DFT results

formula & space group & functional & nitrogen 2p occupation number per atom & DOS-weighted average of E − E$_{VBM}$ over occupied N 2p states [eV] & oxygen 2p occupation number per atom & DOS-weighted average of E − E$_{VBM}$ over occupied O 2p states [eV] \\
\hline
Bi$_3$Mn$_4$O$_{12}$(NO$_3$) & P312 & r2SCAN+U+rVV10 & 1.8 & -9.10 & 4.9 & -3.58 \\